Simulation summary

r2SCAN+D4 gives beta-CdTeO3 a unit cell volume (80 atoms) of 1188 Å³ and a volume per atom of 14.85 Å³.
r²SCAN gives FeCo2Ni2 (R3m) a unit cell volume (hexagonal axes) of 163.2 Å³ and a number of formula units Z of 3.